Ba₃SnP₄ in Pnma
functional: r2SCAN+rVV10
bulk modulus B0: 39 GPa

Hf₃ZrAg₂ in P4mm
functional: r²SCAN
bulk modulus B0: 117 GPa